PdSn (space group Pnma) by r2SCAN -> calculated density 9.60 g/cc, energy above the convex hull of competing phases -45 meV per atom, cohesive energy E_c 4.19 eV/atom, electronic density of states at the Fermi level N(E_F) 0.25 per eV per atom
As6Cs3Fe4Mn2 (space group Immm) by r2SCAN -> calculated density 5.19 g/cc, cohesive energy E_c 3.44 eV/atom, electronic density of states at the Fermi level N(E_F) 0.318 per eV per atom
MoAlB MAB phase (space group Cmcm) by PBE -> calculated density 6.32 g/cc, energy above the convex hull of competing phases -45 meV per atom, cohesive energy E_c 5.78 eV/atom, electronic density of states at the Fermi level N(E_F) 0.23 per eV per atom [lab value: density 6.373 g/cm³]
InLa3 (space group I4/mmm) by r2SCAN -> calculated density 6.78 g/cc, cohesive energy E_c 3.91 eV/atom, electronic density of states at the Fermi level N(E_F) 1.289 per eV per atom
CuVF7 (space group Imma) by r2SCAN+U -> calculated density 3.23 g/cc
Zr5SiSb3 (space group P63/mcm) by r2SCAN -> calculated density 7.47 g/cc, cohesive energy E_c 5.42 eV/atom, electronic density of states at the Fermi level N(E_F) 0.42 per eV per atom
CuO3Ta (space group R-3c) by r2SCAN+rVV10 -> calculated density 8.90 g/cc, energy above the convex hull of competing phases 74 meV per atom, cohesive energy E_c 6.48 eV/atom
AlGa2PdPt4 (space group Pbam) by PBE -> calculated density 14.47 g/cc, energy above the convex hull of competing phases 16 meV per atom, cohesive energy E_c 5.00 eV/atom, electronic density of states at the Fermi level N(E_F) 0.37 per eV per atom
Ba2CuO6Te (space group C2/m) by r2SCAN -> calculated density 6.58 g/cc, energy above the convex hull of competing phases -19 meV per atom, cohesive energy E_c 4.73 eV/atom
Ir4LaPb (space group F-43m) by r2SCAN -> calculated density 16.49 g/cc, energy above the convex hull of competing phases 122 meV per atom, cohesive energy E_c 6.14 eV/atom, electronic density of states at the Fermi level N(E_F) 1.21 per eV per atom
BN (space group F-43m), +1% (001) biaxial strain by PBEsol -> calculated density 3.459 g/cc, mean nearest-neighbour distance 1.570 Å, minimum first-shell distance around B 1.570 Å, first-shell B bond distance (max.) 1.570 Å, perpendicular strain ε_⊥ along the (001) normal -0.463 % [lab value: unstrained BN (zincblende, F-43m): density 3.45 g/cm³ (experimental, not X-ray)]
Cl6GeH2Si (space group P3) by r2SCAN+rVV10 -> calculated density 2.09 g/cc, energy above the convex hull of competing phases 51 meV per atom, cohesive energy E_c 3.13 eV/atom